Computed values

We ran r2SCAN+rVV10 shifted to the HSE06 gap on Tl2ZrBr4Cl2 (space group C2/m) and found that its n (λ = 589 nm, E at 52° to a) is 2.17, its n (E ∥ b, λ = 589 nm) is 2.20 and its n(589 nm) at 14° from c is 2.23. When Ag3RuBr2F6 (space group C2/m) is calculated with r2SCAN, the electron effective mass mn* (density of states) is 17 m0, the conduction band effective density of states Nc at 300 K is 1.8e+21 cm^-3, the energy separation to the next conduction band of the same spin is 0.00 eV, the hole effective mass mp* is 1.2 m0, the hole density-of-states effective mass is 1.2 m0 and the NV (300 K) is 3.4e+19 cm^-3.